Within HSE12, Cu4Bi [I4/m, no. 87] is found to have a calculated electronic band gap of 0.00 eV.
CaYZn10 [Pmmm] was studied in r2SCAN, where its calculated electronic band gap equals 0.00 eV.
Within HSE06, GaTi3VSe8 [R3m] is found to have a calculated electronic band gap of 0.48 eV.
ordered ZnTe0.5S0.5 [I-42d, no. 122] was studied in an optimally tuned hybrid with spin-orbit coupling, where its calculated electronic band gap equals 2.86 eV. Measurements on ZnTe0.5S0.5 (alloy) find a band gap of 2.36 eV.